Computed values

At the r²SCAN level, monoclinic AgNi2Cl7 (P2/c, no. 13) shows a unit cell volume (20 atoms) of 518.2 Å³.